Simulation summary

Ag1 Bi1 Cu1 Y5 (No. 69) was studied in PBEsol, where its unit-cell volume (64 atoms) equals 1646 Å³.

Within r2SCAN+rVV10, WFeBi2 (P-3m1) is found to have a unit-cell volume of 90.16 Å³, a number of formula units Z of 1 and a volume per atom of 22.54 Å³.

GaW4S8 (F-43m) was studied in r²SCAN, where its unit-cell volume (Z = 4) equals 930.3 Å³.

Within EAM (force field), Co1 Ni2 Pd3 Ti6 (No. 65) (remark: doubtful: it relaxed to a cell whose proportions differ from the given one's by over 8%) is found to have a unit-cell volume (Z = 2) of 370.2 Å³.

Ir1 Mo1 Ru5 W1 (No. 38) was studied in PBEsol, where its unit-cell volume equals 222.1 Å³ and its number of formula units Z equals 2.

Within PBEsol, Cd3 Mg1 S2 Te2 (No. 42) is found to have a unit-cell volume (32 atoms) of 918.2 Å³ and a volume per atom of 28.69 Å³.

Cl1 O3 Rb1 (No. 160) was studied in r²SCAN, where its unit-cell volume (hexagonal axes) equals 256.8 Å³, its number of atoms in the cell equals 15 and its volume per atom equals 17.12 Å³.

Ag1 Ba2 F2 Li1 Te2 (No. 115) was studied in r²SCAN, where its unit-cell volume (8 atoms) equals 198.9 Å³.

Within PET-MAD-S 1.6 (machine-learned potential), orthorhombic NiGe (Pnma) is found to have a unit-cell volume (Z = 4) of 106.4 Å³ and a volume per atom of 13.30 Å³.

wurtzite zinc telluride was studied in PBEsol, where its unit-cell volume equals 111.8 Å³, its number of formula units Z equals 2 and its volume per atom equals 27.95 Å³.

Within PBEsol, Co2 Fe2 Ni1 Pt1 (No. 123) is found to have a unit-cell volume of 70.04 Å³, a number of atoms in the cell of 6 and a volume per atom of 11.67 Å³.

Gd1 Ni10 Y1 (No. 47) was studied in PBE+U, where its unit-cell volume equals 163.3 Å³ and its number of formula units Z equals 1.

MgCuSn (F-43m) was studied in r²SCAN, where its unit-cell volume (Z = 4) equals 235.8 Å³ and its volume per atom equals 19.65 Å³.

Al1 Co4 Nb1 (No. 216) was studied in r²SCAN, where its unit-cell volume (Z = 4) equals 284.9 Å³ and its volume per atom equals 11.87 Å³.

Heusler Ru2HfSn was studied in r2SCAN0, where its unit-cell volume equals 257.8 Å³, its number of formula units Z equals 4 and its volume per atom equals 16.11 Å³.

Within PET-MAD-S 1.6+D3(BJ) (machine-learned potential), Br1 Fr3 O1 (No. 194) is found to have a unit-cell volume of 399.7 Å³ and a number of formula units Z of 2.